compound & symmetry & functional & volume of the unit cell (Z = 2) [Å³] & volume per atom [Å³] \\
\hline
BiSeBr & P6₃mc & r2SCAN+D3(BJ) & 190.4 & 31.73 \\